First-principles data

1. LuBrI2 (P21/m): vdW-DF-cx cell volume V 283.6 Å³, number of atoms in the cell 8, volume per atom 35.45 Å³
2. Mn2Ga6P (P3m1, #156): r2SCAN meta-GGA unit cell volume 1323 Å³, number of formula units Z 8, volume per atom 18.37 Å³
3. Pb (lead) (Im-3m, #229): r2SCAN meta-GGA cell volume 61.47 Å³, number of atoms in the cell 2
4. MoGeSi (I4mm): r2SCAN meta-GGA cell volume 85.14 Å³, number of formula units Z 2
5. AlTiTaN4 (P2/m): r2SCAN meta-GGA cell volume 75.11 Å³, number of atoms in the cell 7
6. TiNbVN3 (C2, #5): DFT (PBE) unit cell volume (Z = 2) 117.3 Å³
7. LuAlSi2 (P-3m1, #164): SG4 volume of the unit cell (8 atoms) 146.3 Å³
8. Al2TiO5 (aluminum titanate) (Pnnm, #58): DFT (PBEsol) unit cell volume 375.3 Å³, number of atoms in the cell 32
9. Li2PtF6 (Fm-3m): OFR2 unit-cell volume (Z = 4) 450.7 Å³
10. NaBaAsS3 (P21/c, #14): r2SCAN+rVV10 unit cell volume 620.9 Å³, number of formula units Z 4, volume per atom 25.87 Å³
11. Ti3Al5 (Pmmm): DFT (PBEsol) cell volume 125.4 Å³, number of formula units Z 1
12. FeAsO4 (Pnma): r2SCAN+U+rVV10 cell volume V 291.8 Å³, number of atoms in the cell 24
13. LiGe2P3 (Imm2, #44): r2SCAN meta-GGA cell volume V (Z = 2) 244.5 Å³
14. NbCoSi (P4/nmm, #129): HSE06 hybrid DFT unit cell volume 79.03 Å³, number of formula units Z 2, volume per atom 13.17 Å³
15. Zr5Tl2C3 (R-3m): r2SCAN meta-GGA volume of the unit cell (hexagonal axes) 523.5 Å³, number of atoms in the cell 30
16. AgInVF6 (F-43m): DFT-LDA cell volume 578.4 Å³, number of atoms in the cell 36
17. LiIrCdH6 (F-43m, #216): r2SCAN meta-GGA unit cell volume (36 atoms) 312.5 Å³
18. LiCuS (R3, #146): HSE06 hybrid DFT unit cell volume (hexagonal axes, Z = 12) 552.6 Å³, volume per atom 15.35 Å³
19. Ge3Sn3C2 (R3m, #160): DFT-LDA cell volume V (hexagonal axes) 457.2 Å³, number of atoms in the cell 24
20. Al7N2P5 (I-4m2, #119): LAK volume of the conventional unit cell 482.2 Å³, number of formula units Z 2
21. InTe (indium monotelluride) (R3m, #160): CHGNet 0.3.0+D3(BJ) (machine-learned potential) (remark: doubtful: it relaxed to a cell whose proportions differ from the given one's by over 8%) unit cell volume (hexagonal axes, Z = 6) 419.9 Å³
22. PtNiGeSi (Pmn21, #31): PET-OMat-S (machine-learned potential) cell volume 116.6 Å³, number of atoms in the cell 8
23. Li (Im-3m): r2SCAN-L unit cell volume 36.28 Å³, number of atoms in the cell 2
24. LiMnNiGe (F-43m, #216): r2SCAN meta-GGA conventional cell volume 196.6 Å³, number of formula units Z 4, volume per atom 12.29 Å³